First-principles data

## orthorhombic Hf1 O8 Zr3 (Amm2)
SCAN results
theoretical direct band gap: 4.815 eV

## 2H-silicon carbide (P6₃mc), (0001) plane strained biaxially by +3%, remaining dimensions unchanged
r2SCAN+D4 results
theoretical direct band gap: 4.102 eV
observed: unstrained SiC (cubic, F-43m): smallest direct gap = 6.0 eV (300 K)